{"formula": "SrTe2", "sg": "I4/mcm", "xc": "SevenNet-0 (machine-learned potential)", "unit-cell volume (Z = 4) [Å³]": 427.7}
{"formula": "CsF5Zr", "sg": "C2/c", "xc": "r²SCAN", "unit-cell volume (28 atoms) [Å³]": 549.1}
{"formula": "BrH2LiO", "sg": "Cmcm", "xc": "PBEsol", "unit-cell volume [Å³]": 489.0, "number of atoms in the cell": 40}
{"formula": "alpha-cesium chloride", "xc": "r²SCAN", "unit-cell volume (Z = 1) [Å³]": 70.93}
{"formula": "PdPo2Pt", "sg": "P-3m1", "xc": "r²SCAN+rVV10", "unit-cell volume (4 atoms) [Å³]": 93.04, "volume per atom [Å³]": 23.26}
{"formula": "vacancy-ordered double perovskite Rb2TeBr6", "sg": "Fm-3m", "xc": "MS2", "unit-cell volume [Å³]": 1285, "number of formula units Z": 4}
{"formula": "α-uranium disilicide", "xc": "PBE", "unit-cell volume (Z = 4) [Å³]": 216.7}
{"formula": "BrSe2", "sg": "Pnma", "xc": "r²SCAN+rVV10", "unit-cell volume (24 atoms) [Å³]": 645.8, "volume per atom [Å³]": 26.91}